Q: What does r2SCAN+rVV10 give for La2SbS (space group P-3m1)?
A: The 400–700 nm absorption cross section per volume of a sphere in water in the small-particle limit is 15 μm²/μm³ and the 700–1350 nm absorption cross section per volume of a sphere in water in the small-particle limit is 14 μm²/μm³.

Q: What does r²SCAN give for Nb1 S1 (space group Pnma)?
A: The 400–700 nm absorption cross section per volume of a sphere in water in the small-particle limit is 13 μm²/μm³ and the 700–1350 nm absorption cross section per volume of a sphere in water in the small-particle limit is 5.7 μm²/μm³.

Q: What does r²SCAN give for F1 O2 Sr3 (space group Cmcm)?
A: The 400–700 nm absorption cross section per volume of a sphere in water in the small-particle limit is 6.4 μm²/μm³ and the 700–1350 nm absorption cross section per volume of a sphere in water in the small-particle limit is 22 μm²/μm³.

Task: estimate the r²SCAN result for Ga2 Lu1 Ni1 (space group Cmcm).
Answer: 400–700 nm absorption cross section per volume of a sphere in water in the small-particle limit 16 μm²/μm³ and 700–1350 nm absorption cross section per volume of a sphere in water in the small-particle limit 5.2 μm²/μm³